copper indium diselenide (CuInSe2) [P3m1] by LDA -> relative energy E_rel (reference: I-42d structure) 63.26 meV/atom